Computed values

crystal & symmetry & method & result \\
\hline
Y4ZnAl & P4/mmm & DFT (r2SCAN) & crystal density 4.609 g/cm³; average nearest-neighbor distance 3.101 Å; unit-cell edge length a 3.562 Å; c 12.72 Å; d$_{avg}$ (Y site to first-shell neighbours) 3.378 Å \\
ordered Mg$_{0.25}$Zn$_{0.75}$ & No. 194 & DFT (r2SCAN) & position of the reflectivity dip 520 nm; reflectance at the dip minimum 65 % \\